[mBEEF] CaAgSb in P6_3mc, No. 186: volume of the conventional unit cell (Z = 2) = 152.6 Å³, volume per atom = 25.44 Å³
[DFT (r2SCAN)] SrAu3Ge in P4/nmm, No. 129: unit cell volume = 221.4 Å³, number of atoms in the cell = 10
[DFT-PBEsol] CaRu2GeAs in I4mm: unit-cell volume = 176.4 Å³, number of atoms in the cell = 10, volume per atom = 17.64 Å³
[r2SCAN-L] Sn3Sb2Se6 in P-31m, No. 162: conventional cell volume = 321.8 Å³, number of formula units Z = 1
[r2SCAN+SOC] RuAl7 in Fmmm, No. 69: conventional cell volume = 478.7 Å³, number of atoms in the cell = 32
[AM05] NbSiC2 in R3m, No. 160: cell volume (hexagonal axes) = 145.2 Å³, number of atoms in the cell = 12
[DFT (r2SCAN)] MgSbSe2Br in C2/m, No. 12: cell volume V = 533.4 Å³, number of atoms in the cell = 20
[r2SCAN+rVV10] C8H5NO2 in P-1, No. 2: volume of the conventional unit cell = 314.6 Å³, number of formula units Z = 2, volume per atom = 9.830 Å³
[DFT-PBEsol] MgCdScN in R3m, No. 160: unit cell volume (hexagonal axes, Z = 12) = 810.8 Å³
[DFT-PBEsol] Al2PBr in P4/mmm: volume of the unit cell (Z = 1) = 70.94 Å³
[HSE06+D3(BJ)] HfZr2S5Se in P3m1, No. 156: cell volume V = 194.2 Å³, number of atoms in the cell = 9
[DFT (r2SCAN)] Sm2Rh2Pb in P4/mbm: cell volume = 222.5 Å³, number of atoms in the cell = 10